Simulation summary

| Crystal | Space group | System | Functional | Remark | Result |
|---|---|---|---|---|---|
| MgSc2S4 | Fd-3m | - | r2SCAN | - | C11 100 GPa; C12 63.2 GPa; C44 39.6 GPa |
| Cu3Zn | Pmm2 | - | MS-PBEl | - | volume 11.9 Å³/atom |
| Mn2PtSe6 | C2/m | - | r2SCAN+rVV10 | - | C44 26.1 GPa; C55 29.2 GPa; C66 23.5 GPa; C15 16.1 GPa; C25 7.7 GPa; C35 23.0 GPa |
| Gd3GaO6 | Cmc21 | - | r2SCAN | - | hole effective mass along c 1.2 m0; mh* (∥ a) 4.8 m0; effective hole mass parallel to b 8.2 m0 |
| Ir2Te5 | Pbcn | - | r2SCAN+rVV10, with independent particles | - | extinction coefficient k of the film at 365 nm 3.05; thin-film refractive index (n) at λ = 365 nm 3.50 |
| NaCl-type SrTe | - | La-for-Sr substitution (LaSr) | r2SCAN+rVV10 with HSE06 band edges | further charges may be stable | unpaired-spin count for q = +1 0.00; unpaired-spin count for q = 0 1 |
| MnFe3 | P63/mmc | - | r2SCAN | - | magnetization M 0.75 Bohr magnetons per atom |
| Mg4Cu3 | I4/mmm | - | r2SCAN | - | PDOS(EF) of copper 3d orbitals per eV per atom of Cu 0.056 |
| ZrGa2-type TiAl2 | - | Cu-for-Al substitution (CuAl) (site 3 of 3), 1 in 24 | HSE06 | - | average DOS within approximately ±0.4 eV of the Fermi level 0.360 states/eV per atom |
| BaBiS3 | P212121 | - | r2SCAN+rVV10 | - | band center ε_3p − E_VBM of occupied S states -2.41 eV |
| Eu2CrSnO6 | Fm-3m | - | HSE06 | - | computed band-gap energy 0.00 eV |
| HgBeS2 | P-4m2 | - | r2SCAN | - | nearest-neighbour Be–S distance 2.16 Å; nearest-neighbour Hg–S distance 2.54 Å |